Calculated properties

According to r2SCAN+rVV10, CsGeBr2F (Cm) has an energy above hull of 63 meV/atom, a cohesive energy of 3.42 eV/atom and a density of 4.08 g/cm³.
According to r2SCAN+rVV10, Rb3HTe (Pm-3m) has a bulk modulus of 16 GPa.
At the DFT-HSE06 level, hexagonal NaCaHoH₆ (sodium calcium holmium hydride) (P-6) (remark: 4f levels left out) shows a calculated least direct gap of 4.74 eV.
At the DFT-PBEsol level, trigonal Cu₂Al₃ intermetallic (P-3m1) shows a resistivity times mean free path, ρλ (along c) of 14.41 10⁻¹⁶ Ω m².
At the DFT-HSE06 level, triclinic Ag₂CdZn₃Ga₂Se₈ (P1) shows a calculated least direct gap of 1.81 eV.
At the DFT-r2SCAN level, orthorhombic Hf₆C₄P (Cmcm) shows a plasma frequency of 2.61 eV, a rms Fermi velocity of 4.81 ×10⁵ m/s, a resistivity times mean free path of 36.7 ×10⁻¹⁶ Ω m², a lowest plasma frequency of 1.41 eV, a highest plasma frequency of 3.14 eV and a resistivity times mean free path along best axis of 27.0 ×10⁻¹⁶ Ω m².
According to DFT-r2SCAN, cubic Ni₂AgSb (nickel silver antimonide) (Fm-3m) has a density of states within about 0.2 eV of the Fermi level of 0.522 states/eV per atom, a mean Fermi velocity of 6.200 10⁵ m/s, a Drude plasma energy (mean over directions) of 6.210 eV and a resistivity times mean free path, ρλ (mean over directions) of 8.259 10⁻¹⁶ Ω m².
According to DFT-r2SCAN, Al₀.₇₉B₀.₂₁O₁.₅ glass (remark: a learned potential made the glass) has a static dielectric constant of 7.142.
At the DFT-r2SCAN level, Sc₆Ni₁₆Si₇ G-phase shows a plasma frequency of 2.76 eV, a rms Fermi velocity of 2.41 ×10⁵ m/s, a resistivity times mean free path of 17.3 ×10⁻¹⁶ Ω m² and a spin polarisation of current of 1 %.
According to PBEsol + SOC, half-Heusler MgNiBi has a plasma energy of 5.0 eV, a root mean square Fermi speed of 0.63 ×10⁶ m/s, a states of both spins at Fermi level of 0.47 per eV per atom, an electron phonon coupling lambda of 0.27, a transport electron phonon coupling of 0.26 and a phonon energy below which half of the transport coupling lies of 17 meV.
At the HSE06+D3 level, Al2SnI6 (R3) shows a volume of 43.3 Å³/atom.
According to DFT-r2SCAN, tetragonal PtAu₂Al intermetallic (I-4m2) has a lowest optical phonon at the zone centre (negative if imaginary) of 55.42 cm⁻¹.
According to r2SCAN with HSE06 band edges, an O-for-N substitution (O(N)) in beta-calcium nitride (remark: further charges may be stable) has a transition level above valence band (+1/0) of 1.70 eV and a transition level below conduction band (+1/0) of 0.02 eV.
According to DFT-HSE06, Ac(OH)2Cl (Pnma) has a calculated least direct gap of 6.43 eV, a calculated band gap with spin-orbit coupling of 6.34 eV and a calculated least direct gap with spin-orbit coupling of 6.34 eV.
According to DFT-r2SCAN, rhombohedral ordered Sn₀.₆Si₀.₃Ge₀.₁ (R3m) (under 3 GPa) has a calculated band gap of 0.00 eV.
According to DFT-r2SCAN, tetragonal ordered V₂Ga₂.₅Al₀.₅ (P4/m) has an electrons per atom (filled shells, V 3d) of 4.0, a band centre from the Fermi level (filled shells, V 3d) of -1.76 eV, an electrons per atom (filled shells, Ga 4s) of 1.0, a band centre from the Fermi level (filled shells, Ga 4s) of -7.20 eV, an electrons per atom (filled shells, Ga 4p) of 2.3 and a band centre from the Fermi level (filled shells, Ga 4p) of -4.17 eV.
According to r2SCAN+rVV10, monoclinic Y₅Te₅Se₂ (C2/m) has an interband ε2 (3 eV) of 7.5 and an interband ε2 (5 eV) of 9.5.
According to r2SCAN+rVV10, bilayer MnPS₄ (remark: this method failed a lab check: work of separation) has a work of separation of 0.251 J/m².
According to DFT-r2SCAN, monoclinic Sr₈ZnAl₂ intermetallic (C2/m) has a shear modulus of 11.7 GPa, a Young's modulus of 29.0 GPa, a Poisson ratio of 0.24, a density of 3.10 g/cm³, a hydrostatic bulk modulus of 17.8 GPa and a universal anisotropy index of 0.92.
According to PET-OMat-S (machine-learned potential), tetragonal CsMg₄SbAs₂ (P4/mmm) (+1% (100) biaxial strain) has an energy relative to the unstrained cell of 0.930 meV/atom and a mean in-plane stress, positive in tension of 0.509 GPa.
At the DFT-r2SCAN level, orthorhombic Ta₃Ru intermetallic (Cmcm) shows a resistivity times mean free path along worst axis of 16.3 ×10⁻¹⁶ Ω m².
At the PET-OMat-S+D3(BJ) (machine-learned potential) level, a sheet of WMo4Se10 (Cm) (1 layer) shows a cleavage energy of 0.54 J/m2.
According to DFT-r2SCAN, monoclinic ZrCu₃Si₂ (zirconium copper silicide) (C2/m) has a field gradient Vzz (Zr) of 2.56 ×10²¹ V/m², a field gradient's asymmetry (Zr) of 0.30, a quadrupole coupling size (Zr) of 10.9 MHz and a highest NQR line (Zr) of 3.21 MHz.
At the r2SCAN+U level, rhombohedral MnPtF₆ (manganese platinum fluoride) (R-3) (at a temperature of 300 K) shows a frequency below which heat is carried (50%) of 51 cm-1 and a frequency below which heat is carried (90%) of 126 cm-1.